Calculated properties

r²SCAN predicts that ScAu4In (Cmmm, no. 65) has a Sc 3d orbital occupancy per atom of 1.9, a DOS-weighted average of E − EF over occupied Sc 3d states of -2.53 eV, an Au 5d orbital occupancy per atom of 9.7, a DOS-weighted average of E − EF over occupied Au 5d states of -4.74 eV, an In 5s orbital occupancy per atom of 1.3 and a DOS-weighted average of E − EF over occupied In 5s states of -6.33 eV. PBEsol+DMFT at 600 K with a fixed double counting predicts that Nb2Cr2C3 (P4/mmm, no. 123) (double counting: fixed, bands: pbesol, kelvin: 600) has a share of the density of states projected onto magnetic ions at the poorer gap edge in dynamical mean-field theory (0 if there is no gap or a wide band sets it) of 0.00 %. r²SCAN predicts that Na3USn2S6 (C2/m, no. 12) has a maximum spin moment within an atomic sphere of 1.25 Bohr magnetons. r²SCAN predicts that Cu2ZrGe (Cmcm, no. 63) has a Ge 4p orbital occupancy per atom of 3.5 and a DOS-weighted average of E − EF over occupied Ge 4p states of -3.74 eV. r2SCAN+D3 gives AsSe3 glass (remark: a learned potential made the glass) an energy of formation of 0.020 eV atom⁻¹. r2SCAN with HSE06 band edges gives K_Ba in Ba4MgSi2N6 (Fddd, no. 70) (16g (0.12, 0.12, 0.47)) (remark: further charges may be stable) a zero-phonon line energy E_ZPL for capture of an electron by the defect with charge 0 of 2.10 eV, a dFC (electron capture, initial charge state 0) of 0.58 eV, a mean phonon energy of the q → q − 1 electron-capture transition with q = 0 of 66 meV, a lower-bound estimate of the Huang–Rhys parameter S for electron trapping in charge state 0 of 8.7, a classical CC-diagram barrier to nonradiative electron trapping by a defect of charge 0 of 1.00 eV and an emission peak energy for radiative electron capture in charge state 0 of 1.52 eV. r2SCAN+rVV10 predicts that MnTa2Se6 (C2/m, no. 12) has a d ln μ/d ln V of the magnetic moment μ of 1.42 and a bulk modulus of 31.9 GPa. PET-OMAD-S (machine-learned potential) predicts that ordered Sn0.125Ge0.8125Si0.0625 (P3m1, no. 156) (under +1.8% shear between [0001] and [11-20]) has a strain energy per atom of 0.719 meV/atom and a shear stress component of 0.529 GPa. r2SCAN+U gives CsCoPO4 (P21/c, no. 14) an average Cs Bader charge of 0.90 e, an average Co Bader charge of 1.42 e, an average P Bader charge of 3.87 e and an average O Bader charge of -1.55 e. r²SCAN predicts that Ca3Sn (P63/m, no. 176) has an average atomic basin volume of calcium from Bader analysis of 18.6 Å3 and an average atomic basin volume of tin from Bader analysis of 60.5 Å3. r²SCAN gives ScHfPd4Ga2 (P-6m2, no. 187) an average volume per atom of 17 A^3/atom. r²SCAN predicts that GdCu6O8Cl (Fm-3m, no. 225) (remark: the magnetic order is undecided) has a magnetization M of 0.3 μB/atom. r2SCAN+rVV10 gives AlSn4S6 (Cc, no. 9) a formation energy relative to the convex hull of 138 meV/atom, an E_coh of 3.83 eV atom⁻¹, a density ρ of 4.00 g/cm^3 and a formation energy per atom including spin-orbit coupling of -0.546 eV atom⁻¹. r²SCAN predicts that Ag5AuSn2 (Pbam, no. 55) has an interband contribution to ε2 at 3 eV of 8.3 and an interband contribution to ε2 at 5 eV of 4.5. r²SCAN predicts that Ti3CoTe (P21/m, no. 11) has a T_MFA of 96 K and a Weiss constant θ of 95 K. r²SCAN gives Hf5Ge2Si2 (Cmce, no. 64) a formation enthalpy of -0.8 eV atom⁻¹. r2SCAN+rVV10 gives La4SnS3 (I4/mmm) a DOS at EF of 0.39 per eV per atom. HSE06 predicts that Cs5BrF4 (C2/m, no. 12) has a calculated band gap of 5.8 eV. HSE06 gives Ge_Ga in RuIr6Ga (P4/mmm, no. 123) (1-in-4 replacement) (remark: doubtful: it includes the strain energy of another functional's geometry) an energy of substitution of 0.6 eV. PBEsol predicts that ordered Cd0.6Hg0.4S0.8Te0.2 (Imm2, no. 44) (under an applied pressure of 1 GPa) has a lowest optical phonon frequency at Γ (imaginary shown as negative) of 15.26 cm-1. r²SCAN predicts that LaY(AsO4)2 (I-4, no. 82) (temp. 600 K) has a median mean free path of heat-carrying phonons of 12 nm, a median group velocity of heat-carrying phonons of 3.1 km/s and a median phonon lifetime (heat-carrying modes) of 3.2 ps. r2SCAN+rVV10 predicts that the (01-11) surface of AcMgAgBiAs (P3m1) (remark: may be polar) has a specific surface energy of 0.6 J m⁻². r2SCAN+rVV10 predicts that PdSi(101) (Pnma) on a Ga2Te5(100) (I4/m) substrate has a shortest nearest-neighbor distance across the interface of 2.64 Å and an interface dipole (ID) of -0.84 eV. r²SCAN predicts that PdCuAs (I4mm, no. 107) has a volume-normalized absorption cross section of a small nanosphere in water (400–700 nm) of 17 μm²/μm³ and a volume-normalized absorption cross section of a small nanosphere in water (700–1350 nm) of 6.5 μm²/μm³. HSE06 predicts that AgAl2Se4 (I-4, no. 82) has a calculated bandgap Eg for a single spin orientation of 3.49 eV. PBEsol predicts that PbCeTeO6 (Pna21, no. 33) has a density ρ of 7.03 g/cm^3 and an E_compound − E_competing phases of 49 meV/atom. r²SCAN predicts that ZnTi2O2(PO4)2 (Fdd2, no. 43) has a density of states effective mass for electrons of 19 m_0, a NC (300 K) of 2.1e+21 cm⁻³, a splitting between the lowest and second-lowest conduction bands of 0.00 eV, a hole mass of 3.6 m_0, a density-of-states mass md* for holes of 8.9 m_0 and an effective density of states for holes at T = 300 K of 6.7e+20 cm⁻³. r²SCAN gives Th2Se3 (112) (P-4m2, no. 115) a work function Φ of 3.3 eV. r²SCAN predicts that Mg2AlTi3S8 (R-3m, no. 166) has an average volume per atom of 20 A^3/atom. PBEsol+DMFT predicts that NbO (Pm-3m) (+3% biaxial strain in the (110) plane) has a largest long-lived d-shell local moment in the paramagnetic state of 0.161 Bohr magnetons, a largest unscreened (instantaneous) d-shell local moment of 1.594 Bohr magnetons and a m*/m_band of 1.155. r²SCAN gives Ca3RhCu3 (C2/m, no. 12) a DOS at EF of 0.39 per eV per atom. PBEsol predicts that Ti3TaNb2GeSi2 (Cm, no. 8) has a formation enthalpy of -0.7 eV atom⁻¹.